Simulation summary

DFT-r2SCAN run on As4Pd4TiZr2 in Pm finished: distance to the convex hull = 6 meV/atom, atomization energy per atom = 4.86 eV atom⁻¹, electronic DOS g(EF) = 0.15 per eV per atom, band value of the electronic specific heat coefficient = 3.8 mJ/(mol K²), crystallographic density Dx = 8.12 g/cm^3
PBEsol+DMFT run on LuNi6Se8 in Fm-3m finished: Sommerfeld coefficient = 36.16 mJ/(mol K²)
r2SCAN+rVV10 run on As2InK2Li in Cmce finished: vibrational entropy at 50 K = 27.0 J/(mol K), vibrational entropy at 100 K = 81.6 J/(mol K), vibrational entropy at 200 K = 165.0 J/(mol K), vibrational entropy at 298 K = 220.2 J/(mol K), vibrational entropy at 600 K = 322.2 J/(mol K), vibrational entropy at 1000 K = 397.8 J/(mol K)
r2SCAN+rVV10 run on As2Rb3Tl3 in Cmcm finished: distance to the convex hull = 0.0 meV/atom, atomization energy per atom = 2.32 eV atom⁻¹, electronic DOS g(EF) = 0.25 per eV per atom, band value of the electronic specific heat coefficient = 4.72 mJ/(mol K²), crystallographic density Dx = 6.21 g/cm^3, ΔEf with SOC = -0.359 eV atom⁻¹